Simulation summary

Within r2SCAN, Ti2Gd2O7 (space group #36) is found to have a μ_0M_s of 0.62 T.

GaRhNb (space group #189) was studied in r2SCAN, where its magnitude of C_Q(Ga) equals 27.7 MHz and its maximum gallium nuclear quadrupole resonance (NQR) frequency equals 14.0 MHz.